Ti3AlC2 (titanium aluminum carbide) in No. 194 / r²SCAN / root-mean-square displacement of Ti along one axis at 0 K 0.036 Å / root-mean-square displacement of Al along one axis at 0 K 0.056 Å / root-mean-square displacement of C along one axis at 0 K 0.050 Å
Pb4GeS2Se3 in No. 166 / PBE0 / computed minimum vertical band gap 1.243 eV
Zr4AlGe in I422, (111) surface / r²SCAN / work function Φ 3.76 eV
PtTe2 (platinum telluride) in No. 62 / r2SCAN+rVV10 / ε2 at 3 eV excluding the intraband (Drude) term 14 / ε2 at 5 eV excluding the intraband (Drude) term 6.9
intermetallic TiMo2Al in No. 225 / r²SCAN / mean atomic volume 15.4 Å3/atom
B3 BeTe, Sb-on-Te substitution (Sb_Te) / r2SCAN with HSE06 band edges (remark: further charges may be stable) / (-1/0) acceptor level above the valence band 0.80 eV / (-1/0) acceptor level below the conduction band 1.89 eV
orthorhombic FeDyO3(121) surface, O-terminated, with 2 O, O and O beneath / r2SCAN+U / outward relaxation of surface O atoms relative to the slab center -0.13 Å
CaCo2F6 (calcium cobalt fluoride) in No. 162, at T = 300 K / r2SCAN+U / κ_lat 6.0 W m⁻¹ K⁻¹ / κ_lat without phonon-isotope scattering 6.0 W m⁻¹ K⁻¹ / phonon thermal conductivity for a grain size of 100 nm 4.5 W m⁻¹ K⁻¹ / thermal diffusivity of the lattice 2.2 mm²/s / volumetric specific heat at constant volume 2.73 MJ/(m³ K) / heat-capacity-weighted anharmonic linewidth (% of frequency) 2.4
Zr3CoSi3 (zirconium cobalt silicide) in No. 12 / PET-OMat-S (machine-learned potential) / Hill shear modulus 89.28 GPa / polycrystalline Young's modulus (Hill) 222.7 GPa / Poisson's ratio (Hill) 0.247 / polycrystalline P-wave velocity 6.668 km/s / transverse wave speed cT in a polycrystalline solid 3.864 km/s / ΘD (elastic) 501.1 K
SrFeN2 (strontium iron nitride) in No. 2 / r²SCAN / largest atom-resolved magnetic moment 2.79 μ_B / spontaneous magnetization 0.00 T / energy of the lowest non-ferromagnetic order relative to the ferromagnetic state -231 meV per magnetic atom
IrPdAl4 in C2/m / r²SCAN / DOS at EF 0.19 per eV per atom
PtS in P42/m / r²SCAN / u_rms of Pt along c at 298 K 0.063 Å / √⟨u_⊥c²⟩ of Pt at 298 K 0.065 Å / u_rms of S along c at 298 K 0.063 Å / √⟨u_⊥c²⟩ of S at 298 K 0.066 Å
Ti10CuSb5 in I422 / r²SCAN / bandwidth of hyperbolic dispersion 0.00 eV / mean imaginary part of the interband dielectric function from 800 to 2500 nm 38
γ-FeLiO2 in No. 141 / HSE / computed minimum direct band gap 3.55 eV
intermetallic Ni3Cu in No. 12 / r²SCAN / ρλ along the worst axis 8.99 ×10⁻¹⁶ Ω m² / transport spin polarization 50 %
ordered Mg0.5Cd0.5S in No. 160, P = 6 GPa / PET-MAD-S 1.6+D3(BJ) (machine-learned potential) / average lattice thermal conductivity at room temperature 5.180 W m⁻¹ K⁻¹ / phonon thermal conductivity κph in the plane normal to c at room temperature 6.008 W m⁻¹ K⁻¹ / c-axis component of the lattice thermal conductivity tensor at room temperature 3.524 W m⁻¹ K⁻¹ / isotopically pure lattice thermal conductivity κ_pure at room temperature, averaged over x, y and z 5.252 W m⁻¹ K⁻¹